Formula  Space group  Case  Method  Remark  Result
copper nickel sulfide (Cu₄NiS₄)  I-42m, #121  -  r²SCAN+SOC  -  Ni orbital moment for magnetization along the c axis 0.085 μ_B; orbital moment μ_L of Ni for spins parallel to the a axis 0.088 μ_B
rock-salt CaSe  -  V_Se defect  r²SCAN+rVV10 with HSE06 band edges  further charges may be stable  emission linewidth at 300 K for electron capture by the +2 charge state 0.37 eV